crystal  space group  functional  remark  total magnetic moment [μB per formula unit]
tetragonal AuLi<sub>2</sub>O<sub>2</sub>  No. 139  r²SCAN  -  0.00
orthorhombic PtTa  No. 51  r²SCAN  the magnetic order is undecided  0.00
orthorhombic W<sub>3</sub>Sc<sub>2</sub>O<sub>12</sub>  No. 60  HSE  -  0.00
rhombohedral AuCoO<sub>2</sub>  No. 166  r2SCAN+U  -  0.00
Fe3O4  F-43m  LDA+U  another spin order may be lower  9.00
cubic Al<sub>20</sub>V<sub>2</sub>La  No. 227  r2SCAN+rVV10  -  0.00
monoclinic SnRuMn<sub>2</sub>Sc<sub>2</sub>  No. 12  GGA-PBEsol  another spin order may be lower  4.03
cubic LaH<sub>2</sub>  -  r²SCAN  -  0.00
rhombohedral CdAgBr<sub>3</sub>  No. 148  HSE  -  0.00
orthorhombic MoSbCl<sub>8</sub>  No. 71  r2SCAN+U+rVV10  -  0.00
hexagonal CoMnP  No. 189  revTPSS  -  3.08
tetragonal MnLi<sub>2</sub>I<sub>4</sub>  No. 121  r2SCAN+rVV10  -  0.00
hexagonal IrThSb  No. 189  r²SCAN  -  0.00
SrV2P2  I4/mmm  GGA-PBE  -  0.00
monoclinic Bi<sub>4</sub>La<sub>14</sub>O<sub>12</sub>S<sub>15</sub>  No. 12  r2SCAN+rVV10  -  0.00
rhombohedral Al<sub>6</sub>Ni<sub>3</sub>Si  No. 166  r²SCAN  -  0.00